Calculated properties

CNS<sub>2</sub>F<sub>5</sub> (No. 2) / r²SCAN+rVV10 / E<sub>form</sub> -1.07 eV atom⁻¹
KGeVSe3 (P21/m, No. 11) / r²SCAN+rVV10 / E<sub>form</sub> -0.90 eV atom⁻¹
Mo<sub>5</sub>Lu (No. 123) / PET-OMat-S (machine-learned potential) / E<sub>form</sub> 0.11 eV atom⁻¹
ZnAg<sub>2</sub>SiTe<sub>4</sub> (No. 82) / PET-OMat-S (machine-learned potential) / E<sub>form</sub> -0.20 eV atom⁻¹
Zn<sub>4</sub>Ag<sub>2</sub>Cu (No. 1) / r²SCAN / E<sub>form</sub> -0.03 eV atom⁻¹
SrIn2O4 (Pnma) / B3LYP / E<sub>form</sub> -2.10 eV atom⁻¹
K<sub>2</sub>CsSbF<sub>6</sub> (No. 146) / r²SCAN / E<sub>form</sub> -2.80 eV atom⁻¹
MnAs (manganese arsenide) (No. 194) / PBEsol / E<sub>form</sub> -0.24 eV atom⁻¹; vs observed: formation enthalpy = -0.295 eV/atom (hexagonal, 298 K)